First-principles data

Crystal, Space group, Functional, Result
SrZn11, I41/amd, r²SCAN, volume of the conventional unit cell (Z = 4) 763.2 Å³; volume per atom 15.90 Å³
C10H10Au2Cl2N2Se2, "P-1, No. 2", rVV10, volume of the conventional unit cell (Z = 2) 759.9 Å³
TiNbN2, "P-6m2, No. 187", PET-OMAD-S (machine-learned potential), volume of the conventional unit cell (4 atoms) 39.47 Å³
BaIrGa2, "Cmcm, No. 63", r²SCAN, volume of the conventional unit cell 373.0 Å³; number of atoms in the cell 16; volume per atom 23.31 Å³
Ga3AlN4, "Pmn2_1, No. 31", r²SCAN, volume of the conventional unit cell 178.1 Å³; number of formula units Z 2
Na2WReO6, "P2_1/c, No. 14", r2SCAN+rVV10, volume of the conventional unit cell (20 atoms) 224.0 Å³
LiHfCu4, "F-43m, No. 216", r²SCAN, volume of the conventional unit cell 325.7 Å³; number of formula units Z 4
Ca3Li2Al, "P4/mmm, No. 123", PBEsol, volume of the conventional unit cell (6 atoms) 169.6 Å³
TiNiAl5, "P4/mmm, No. 123", r²SCAN, volume of the conventional unit cell (Z = 1) 106.5 Å³; volume per atom 15.21 Å³
ordered MgS0.5Te0.5, "P3m1, No. 156", PBEsol, volume of the conventional unit cell 109.9 Å³; number of atoms in the cell 4
spinel MgAl2S4, -, WC, volume of the conventional unit cell (Z = 8) 1050 Å³
Ru2NiPtSi2, "P4/mmm, No. 123", rMS-RPBEl, volume of the conventional unit cell 76.11 Å³; number of formula units Z 1